DFT results

Within r2SCAN shifted to the HSE06 gap, SnP₄O₁₂ in C2/c, No. 15 is found to have an onset of direct absorption at 1 per μm of 6.23 eV, a calculated onset above band gap of 0.48 eV, an onset of direct absorption at 10 per μm of 7.51 eV, a direct absorption at 589 nm of 0.00 per μm and an efficiency of an ideal solar cell 0.5 μm thick by direct absorption of 0.0 %.
Cd₄MgO₅ in I4̄, No. 82 was studied in HSE06, where its calculated least direct gap equals 1.63 eV.
A lead substitutional on gallium (8-fold site) in Ga₄Zr₅ in P6₃/mcm, No. 193 (on 1 of 16 sublattice sites) was studied in r²SCAN, where its substitution energy equals 1.6 eV.
Within r²SCAN, RbHIF₇ in P1̄, No. 2 is found to have an elastic constant (C44) of 6.0 GPa, an elastic constant (C55) of 8.5 GPa, an elastic constant (C66) of 9.0 GPa, an elastic constant (C14) of -1.9 GPa, an elastic constant (C15) of 3.1 GPa and an elastic constant (C16) of -0.6 GPa.
Within r²SCAN, Ge7As5 in Pbam is found to have a net magnetic moment of 0.0 μB/atom.
Conduction-band electrons in ZrYF₇ in P2₁, No. 4 was studied in r2SCAN+SOC, where its Seebeck coefficient at 900 K (doping 1e+18 per cm³) equals -802 μV/K, its Seebeck coefficient at 900 K (doping 1e+19 per cm³) equals -604 μV/K, its Seebeck coefficient at 900 K (doping 1e+20 per cm³) equals -405 μV/K and its Seebeck coefficient at 900 K (doping 1e+21 per cm³) equals -207 μV/K.
In₂Pd in Fm3̄m, No. 225 was studied in OFR2, where its calculated band gap equals 0.0 eV.
Within r2SCAN with HSE06 band edges, an interstitial hydrogen atom in O3-RhNaO₂ in R3̄m, No. 166 is found to have a zero phonon line (hole capture at charge 0) of 1.78 eV, a relaxation energy (hole capture at charge 0) of 0.99 eV, an emission peak if radiative (hole capture at charge 0) of 0.78 eV and an emission width at 300 K (hole capture at charge 0) of 0.68 eV.
Within r2SCAN+rVV10, Ba₁₂Sb₅P₂ in C2/m, No. 12 is found to have a mean Bader basin volume (Ba) of 37.9 Å³, a mean Bader basin volume (Sb) of 69.8 Å³ and a mean Bader basin volume (P) of 45.0 Å³.
Within r²SCAN, Bi₂Pb₂KCs in Cm, No. 8 is found to have a density of states within about 0.4 eV of the Fermi level of 0.100 states/eV per atom.
MoW₆V in P4/mmm, No. 123 was studied in r²SCAN (remark: metallic, and in good metals electrons carry most of the heat), where its bulk over shear modulus equals 2.11, its longitudinal sound speed equals 5.41 km/s, its transverse sound speed equals 2.92 km/s, its mean sound speed equals 3.26 km/s, its Debye temperature equals 388 K and its minimum lattice thermal conductivity equals 1.0 W/(m K).
Within r2SCAN+rVV10, ULiCsTe₃ in Cmcm, No. 63 is found to have a net magnetic moment of 0.3 μB/atom.
Within r²SCAN, NaPrSe₂O₈ in P1̄, No. 2 is found to have a rms displacement at 298 K (Se, a) of 0.083 Å, a rms displacement at 298 K (Se, b) of 0.088 Å, a rms displacement at 298 K (Se, c) of 0.093 Å, a rms displacement at 298 K (O, a) of 0.114 Å, a rms displacement at 298 K (O, b) of 0.123 Å and a rms displacement at 298 K (O, c) of 0.128 Å.
Within r²SCAN, Pt₆RhV in P4/mmm, No. 123 is found to have a states at the Fermi level of 1.30 per eV per atom.
Within HSE06, In₂ZnGeN₄ in I4̄2m, No. 121 is found to have a least vertical distance from the electrons' band to the next, near its edge, in HSE06, up to 5 eV of 2.84 eV.
Sb₂S₃ in R3̄m, No. 166 was studied in HSE06+SOC, where its undoped conductivity over relaxation time (600 K) equals 0.0051 ×10¹⁸ per Ω m s and its undoped conductivity over relaxation time (900 K) equals 0.10 ×10¹⁸ per Ω m s.